Calculated properties

* SnSiAs2 in No. 122: LDA volume of the unit cell 363.9 Å³, number of formula units Z 4
* KAlS2 in C2: PBEsol volume of the unit cell (Z = 4) 475.5 Å³
* In2GaI5 in No. 8: r2SCAN+rVV10 volume of the unit cell (16 atoms) 711.8 Å³
* Ta3IrGa5 in P-62m: r2SCAN volume of the unit cell (9 atoms) 141.6 Å³
* orthorhombic zinc monoantimonide: LDA volume of the unit cell (Z = 8) 367.8 Å³
* V6Bi3Sb in No. 160: PET-MAD-S 1.6 (machine-learned potential) volume of the unit cell (hexagonal axes) 564.5 Å³, number of atoms in the cell 30
* Y31WAg32 in No. 229: r2SCAN volume of the unit cell 3012 Å³, number of atoms in the cell 128
* barium bismuthate in No. 74: r2SCAN volume of the unit cell (Z = 4) 331.4 Å³
* NbVO5 in No. 8: PBE volume of the unit cell (14 atoms) 189.0 Å³
* TaGa in No. 123: PW91 volume of the unit cell 33.51 Å³, number of formula units Z 1
* orthorhombic yttrium nickelate perovskite: r2SCAN volume of the unit cell 210.2 Å³, number of formula units Z 4
* Cr3B4 in No. 71: PBE+D3 volume of the unit cell 108.8 Å³, number of formula units Z 2, volume per atom 7.770 Å³
* LaAlOTe2 in Pca21: HSE06 volume of the unit cell (20 atoms) 506.0 Å³, volume per atom 25.30 Å³
* LiAlSi2N4 in Pc: HSE06 volume of the unit cell (16 atoms) 154.6 Å³
* HfPbO4 in No. 65: PBEsol volume of the unit cell (12 atoms) 158.7 Å³
* dhcp Al in P63/mmc: r2SCAN volume of the unit cell (4 atoms) 63.97 Å³
* HfZrSi2As2 in No. 99: PBEsol volume of the unit cell (6 atoms) 104.8 Å³, volume per atom 17.47 Å³
* InGaPBi in No. 25: PET-OMat-S (machine-learned potential) volume of the unit cell (4 atoms) 118.8 Å³
* Sm4(HO2)(SeO3)4(OH)3·4H2O in No. 1: r2SCAN+rVV10 volume of the unit cell 449.8 Å³, number of atoms in the cell 41, volume per atom 10.97 Å³
* LaPt in No. 63: MACE-MPA-0 (a learned potential that was trained on PBE), at its own relaxed structure and not DFT's volume of the unit cell (8 atoms) 204.7 Å³
* w-boron nitride: r2SCAN volume of the unit cell (Z = 2) 23.58 Å³
* Ag2TcFCl5 in I4mm: r2SCAN+SOC volume of the unit cell (Z = 2) 421.9 Å³, volume per atom 23.44 Å³
* HfTaCu in No. 129: MS-PBEl volume of the unit cell (Z = 2) 101.5 Å³
* Ba2Mg4GaSn3 in No. 115: MS2 volume of the unit cell (10 atoms) 280.6 Å³
* Hf2NbTe6 in No. 163: r2SCAN+D3(BJ) volume of the unit cell (18 atoms) 522.8 Å³
* YAuSb in F-43m: r2SCAN volume of the unit cell 310.7 Å³, number of atoms in the cell 12, volume per atom 25.89 Å³
* RbSbO2 in C2/c: PBEsol volume of the unit cell (Z = 4) 332.0 Å³
* TiAu2Al in No. 194: r2SCAN volume of the unit cell 137.9 Å³, number of atoms in the cell 8
* delafossite silver nickelate in No. 166: r2SCAN volume of the unit cell (hexagonal axes, 12 atoms) 135.7 Å³
* SrPbTi2O6 in No. 25: r2SCAN volume of the unit cell 123.7 Å³, number of formula units Z 1, volume per atom 12.37 Å³
* AgIn3O2 in No. 166: MACE-MPA-0 (machine-learned potential) volume of the unit cell (hexagonal axes) 397.3 Å³, number of formula units Z 3
* In2C3N6 in No. 155: TPSSh volume of the unit cell (hexagonal axes, 33 atoms) 482.4 Å³